Ge$_{43}$S$_{40}$Te$_{17}$ glass; r2SCAN+rVV10 (remark: a learned potential made the glass); vibrational entropy at 300 K 4.34 k_B per atom; zero-point energy 33.2 meV/atom
Ta$_{4}$SiC$_{2}$ (Cmcm, #63), element: Ta; r2SCAN, harmonic, at constant volume; harmonic heat capacity at 298 K by r2SCAN 140.0 J/(mol K)
ordered Hf$_{0.25}$Ti$_{0.75}$Fe (P4/mmm, #123); r²SCAN; energy above hull 47 meV/atom; cohesive energy 5.06 eV/atom; states at Fermi level 0.18 per eV per atom; unenhanced Sommerfeld coefficient 0.84 mJ/(mol K²); density 8.49 g/cm³; formation energy with spin-orbit coupling -0.177 eV/atom
Fe3GeN (Cmcm); r²SCAN; energy above hull 118 meV/atom; cohesive energy 4.52 eV/atom; states at Fermi level 0.45 per eV per atom; unenhanced Sommerfeld coefficient 5.30 mJ/(mol K²); density 7.50 g/cm³